DFT results

compound; case; method; depth of empty surface states below the conduction band minimum [eV]; directionally averaged tensile surface stress [N/m]
chalcopyrite SnBeAs2; (101) surface plane, top layer half a plane of As, then Sn; r2SCAN; 0.42; 1.9